Calculated properties

[r2SCAN] tetragonal Ni2AuZn [I4/mmm], -2.25% biaxial strain in (001), no Poisson relaxation (remark: doubtful): energy difference ΔE with respect to the unstrained lattice = 16.33 meV/atom
[r2SCAN] rhombohedral BaAl2Sb2O7 [R32], 121Sb nuclear gamma resonance (NGR) spectrum: Sb isomer shift δ (vs. InSb) = -1.59 mm/s, Mössbauer quadrupole coupling of antimony = 15.14 mm/s, principal component of the electric field gradient at the antimony site = -34.5 ×10²¹ V/m², asymmetry parameter of the electric field gradient at Sb = 0.00
[r2SCAN] CoNi8 [I4/mmm]: average QTAIM atomic volume of Co = 10.2 Å^3, average QTAIM atomic volume of Ni = 10.6 Å^3
[r2SCAN] tetragonal BaPtAgSn2 [P4/nmm]: Sn 5s orbital occupancy per atom = 1.6, Sn 5s-band center vs. E_F (occupied states) = -7.34 eV, Sn 5p orbital occupancy per atom = 3.1, Sn 5p-band center vs. E_F (occupied states) = -2.57 eV